Computed values

Task: estimate the DFT (PBEsol) result for ScMoSnN (space group #187).
Answer: unit cell volume (8 atoms) 121.2 Å³ and volume per atom 15.15 Å³

Task: estimate the DFT (r2SCAN) result for La6ScMg (space group #123).
Answer: unit cell volume (Z = 1) 276.5 Å³

Task: estimate the DFT (PBEsol) result for Ti4Cr3C2N5 (space group #160).
Answer: unit cell volume (hexagonal axes) 377.5 Å³ and number of formula units Z 3

Task: estimate the MACE-MPA-0 (machine-learned potential) result for IrNi3Si8 (space group #166).
Answer: unit cell volume (hexagonal axes) 504.4 Å³, number of formula units Z 3 and volume per atom 14.01 Å³

Task: estimate the MACE-MPA-0 (machine-learned potential) result for B2AsP (space group #115).
Answer: unit cell volume (Z = 1) 50.86 Å³ and volume per atom 12.72 Å³

Q: What does DFT (r2SCAN) give for Tc2BH (space group #166)?
A: The unit cell volume (hexagonal axes, 12 atoms) is 109.7 Å³.

Q: What does DFT (r2SCAN) give for Mg4CdS5 (space group I-4m2)?
A: The unit cell volume is 464.0 Å³ and the number of formula units Z is 2.

Task: estimate the DFT (r2SCAN) result for YAu4Zn2 (space group #139).
Answer: unit cell volume (14 atoms) 253.0 Å³

Q: What does PBE0+SOC give for tetragonal copper cadmium germanium selenide?
A: The unit cell volume (16 atoms) is 373.4 Å³.

Q: What does hybrid DFT (HSE06) give for Ca2IrPdZn (space group #8)?
A: The unit cell volume is 209.1 Å³ and the number of formula units Z is 2.

Task: estimate the DFT (r2SCAN) result for InRhTiO5 (space group #14).
Answer: unit cell volume 713.0 Å³, number of formula units Z 8 and volume per atom 11.14 Å³

Task: estimate the DFT (r2SCAN) result for rock-salt ZnTe (space group Fm-3m).
Answer: unit cell volume 187.8 Å³, number of formula units Z 4 and volume per atom 23.48 Å³

Task: estimate the DFT (r2SCAN) result for Tb2FeGa8 (space group #123).
Answer: unit cell volume 198.2 Å³ and number of formula units Z 1

Q: What does DFT (r2SCAN) give for ThRu3 (space group #194)?
A: The unit cell volume is 137.1 Å³ and the number of formula units Z is 2.

Task: estimate the DFT (PBE) result for UAsTe (space group I4/mmm).
Answer: unit cell volume (12 atoms) 301.6 Å³

Q: What does r2SCAN+D3(BJ) give for CuInS2 (space group C2/m)?
A: The unit cell volume (Z = 2) is 179.1 Å³.

Task: estimate the DFT (r2SCAN) result for K3Li3Bi2 (space group P-6m2).
Answer: unit cell volume 274.7 Å³ and number of formula units Z 1

Q: What does r2SCAN+rVV10 give for tetragonal bismuth iron oxide?
A: The unit cell volume is 64.85 Å³ and the number of formula units Z is 1.

Q: What does AM05 give for ZrPt2Ni (space group #123)?
A: The unit cell volume is 59.47 Å³, the number of formula units Z is 1 and the volume per atom is 14.87 Å³.

Task: estimate the MACE-MPA-0 (machine-learned potential) result for VMnIrNi (space group #47).
Answer: unit cell volume 50.84 Å³, number of atoms in the cell 4 and volume per atom 12.71 Å³

Q: What does PET-OMAD-S+D3(BJ) (machine-learned potential) give for cubic cadmium(II) selenide (space group #216)?
A: The unit cell volume (Z = 4) is 218.1 Å³ and the volume per atom is 27.26 Å³.

Task: estimate the AM05 result for HfWN2 (space group C2/m).
Answer: unit cell volume (Z = 6) 255.8 Å³

Task: estimate the DFT (r2SCAN) result for wurtzite GaN (space group P63mc).
Answer: unit cell volume (Z = 2) 45.74 Å³

Q: What does DFT (PBEsol) give for La2TiScO6 (space group #148)?
A: The unit cell volume (hexagonal axes, Z = 3) is 376.9 Å³.